wurtzite ZnO (P6_3mc, #186) was studied in PBE, where its volume of the unit cell equals 49.31 Å³ and its number of formula units Z equals 2. Within r2SCAN, tetragonal Ca4CdO5 (I4/mmm, #139) is found to have a unit cell volume (Z = 2) of 272.2 Å³ and a volume per atom of 13.61 Å³. Within r²SCAN+U+rVV10, orthorhombic Mn(HF2)2 (Fddd, #70) is found to have a unit cell volume (Z = 8) of 512.4 Å³. rhombohedral NaAsH6 (R-3m, #166) was studied in PET-OMat-S (machine-learned potential), where its unit cell volume (hexagonal axes, 24 atoms) equals 232.8 Å³. MgCu2-type CaAl2 was studied in PET-OMat (a learned potential that was trained on PBE), at its own relaxed structure and not DFT's, where its cell volume equals 515.3 Å³, its number of formula units Z equals 8 and its volume per atom equals 21.47 Å³. Within r2SCAN, BaCuScTe3 (Cmcm) is found to have a unit cell volume of 710.2 Å³ and a number of atoms in the cell of 24. tetragonal CaZrCo2 (P4/mmm, #123) was studied in HSE12s (remark: doubtful), where its conventional cell volume (4 atoms) equals 81.41 Å³. Within HISS, tetragonal TaRh4 (I4/mmm, #139) is found to have a unit-cell volume (Z = 2) of 142.3 Å³. trigonal CaTc2O8 (P-3m1, #164) was studied in r2SCAN, where its conventional cell volume equals 200.5 Å³ and its number of atoms in the cell equals 11. tetragonal Hf2NbIn (P4/mmm, #123) was studied in vdW-DF-cx, where its unit cell volume equals 81.34 Å³, its number of atoms in the cell equals 4 and its volume per atom equals 20.34 Å³. monoclinic Sr3La2As4 (P2_1/c, #14) was studied in r2SCAN, where its volume of the unit cell (18 atoms) equals 538.0 Å³. Within PET-OMAD-S (machine-learned potential), orthorhombic ScNbSi (Fmmm, #69) is found to have a volume of the unit cell of 411.3 Å³ and a number of atoms in the cell of 24.